Q: What does r²SCAN+U give for AlCrLa$_2$O$_6$ (space group R$\bar{3}$, rhombohedral)?
A: The unit cell volume (hexagonal axes, Z = 3) is 340.5 Å³.

Task: estimate the r²SCAN+D3(BJ) result for Al$_6$Ga$_2$Se$_5$Te$_3$ (space group Pm, monoclinic).
Answer: cell volume 434.3 Å³, number of formula units Z 1 and volume per atom 27.15 Å³

Q: What does DFT (r2SCAN) give for potassium uranate (space group I4/mmm, tetragonal)?
A: The volume of the conventional unit cell (14 atoms) is 248.6 Å³.

Q: What does DFT (PBE) give for zinc-blende ZnSe (space group F-43m)?
A: The unit-cell volume (8 atoms) is 193.2 Å³.

Task: estimate the r²SCAN+U+rVV10 result for chromium(II) chloride (space group C2/m, monoclinic).
Answer: cell volume V 136.4 Å³ and number of formula units Z 2

Task: estimate the DFT (PBEsol) result for NbO$_8$Ta$_2$V (space group C222, orthorhombic).
Answer: unit cell volume 304.3 Å³ and number of atoms in the cell 24

Task: estimate the DFT (r2SCAN) result for BCoMgMn$_2$ (space group P4/mmm, tetragonal).
Answer: conventional cell volume (5 atoms) 65.72 Å³

Task: estimate the DFT (PBEsol) result for Mo$_6$NaSe$_8$ (space group R$\bar{3}$, rhombohedral).
Answer: conventional cell volume (hexagonal axes) 909.9 Å³ and number of atoms in the cell 45

Q: What does rVV10 give for gamma-SeO2 (space group Pmc21)?
A: The unit cell volume (Z = 8) is 350.2 Å³.

Task: estimate the PET-OMat-S (machine-learned potential) result for Ga$_7$InSb$_8$ (space group F$\bar{4}$3m, cubic).
Answer: unit cell volume 1974 Å³ and number of formula units Z 4

Q: What does BEEF-vdW give for CaP$_2$Zn$_2$ (space group P$\bar{3}$m1, trigonal)?
A: The unit cell volume is 98.15 Å³ and the number of atoms in the cell is 5.

Q: What does DFT (PBEsol) give for Hg$_6$Mg$_2$Sr (space group Immm, orthorhombic)?
A: The unit cell volume (Z = 2) is 428.9 Å³.

Task: estimate the WC result for ordered Ta$_{0.25}$Nb$_{0.75}$P (space group Pmm2, orthorhombic).
Answer: unit cell volume (8 atoms) 125.5 Å³

Task: estimate the DFT (PBEsol) result for cotunnite-type calcium hydride.
Answer: volume of the conventional unit cell (Z = 4) 137.1 Å³

Q: What does DFT (r2SCAN) give for half-Heusler IrSbTi?
A: The volume of the conventional unit cell is 231.2 Å³, the number of formula units Z is 4 and the volume per atom is 19.27 Å³.

Q: What does SevenNet-0 (machine-learned potential) give for SrZrN2 (space group R-3m)?
A: The unit cell volume (hexagonal axes) is 178.4 Å³ and the number of formula units Z is 3.

Task: estimate the r²SCAN+rVV10 result for YS2Br2 (space group P-1).
Answer: unit-cell volume (Z = 2) 312.2 Å³ and volume per atom 31.22 Å³

Q: What does Stillinger-Weber (force field) give for HgZn5S4Te2 (space group Cm)?
A: The unit cell volume (24 atoms) is 568.0 Å³.

Q: What does PET-OMAD-S (machine-learned potential) give for orthorhombic IrV?
A: The cell volume V is 106.8 Å³ and the number of formula units Z is 4.

Q: What does SevenNet-0+D3(BJ) (machine-learned potential) give for barium titanate (space group Amm2, orthorhombic)?
A: The volume of the conventional unit cell (10 atoms) is 131.3 Å³ and the volume per atom is 13.13 Å³.

Q: What does r²SCAN+rVV10 give for C$_{16}$H$_{48}$Si$_8$ (space group P$\bar{1}$, triclinic)?
A: The conventional cell volume is 703.4 Å³ and the number of formula units Z is 1.

Q: What does r²SCAN+D3(BJ) give for Se$_7$TaTeW$_3$ (space group P3m1, trigonal)?
A: The volume of the unit cell is 257.1 Å³ and the number of formula units Z is 1.

Q: What does DFT (r2SCAN) give for rutile hafnium oxide (space group P4$_2$/mnm, tetragonal)?
A: The cell volume (Z = 2) is 75.38 Å³ and the volume per atom is 12.56 Å³.

Q: What does DFT (r2SCAN) give for Ag$_4$F$_5$Li (space group I4/m, tetragonal)?
A: The unit cell volume is 253.3 Å³, the number of formula units Z is 2 and the volume per atom is 12.67 Å³.

Q: What does PET-OMat-S (machine-learned potential) give for BeMn$_3$Se$_4$ (space group R3m, rhombohedral) (remark: not the ground state)?
A: The unit-cell volume (hexagonal axes) is 569.2 Å³, the number of formula units Z is 3 and the volume per atom is 23.72 Å³.

Task: estimate the DFT (PBEsol) result for CuRh$_2$Ti$_3$ (space group P4/mmm, tetragonal).
Answer: cell volume V (Z = 1) 85.74 Å³ and volume per atom 14.29 Å³

Task: estimate the DFT (PBEsol) result for La$_3$SiZn$_2$ (space group P4/mmm, tetragonal).
Answer: volume of the unit cell 148.8 Å³ and number of atoms in the cell 6

Task: estimate the DFT (PBEsol) result for GaS$_4$W (space group C2/m, monoclinic).
Answer: volume of the conventional unit cell 436.9 Å³ and number of formula units Z 4

Task: estimate the B3LYP result for hP12-tungsten diboride.
Answer: conventional cell volume (12 atoms) 111.4 Å³ and volume per atom 9.280 Å³

Q: What does r²SCAN+rVV10 give for AlNaTe$_2$ (space group I4/mcm, tetragonal)?
A: The unit-cell volume is 458.7 Å³ and the number of formula units Z is 4.

Q: What does rigid-ion Morse (force field) give for GeO$_{16}$SiSn$_6$ (space group Pmmm, orthorhombic)?
A: The conventional cell volume is 268.3 Å³ and the number of atoms in the cell is 24.

Task: estimate the DFT (PBEsol) result for AlAsGa$_3$N$_3$ (space group Cm, monoclinic).
Answer: unit cell volume 218.1 Å³ and number of formula units Z 2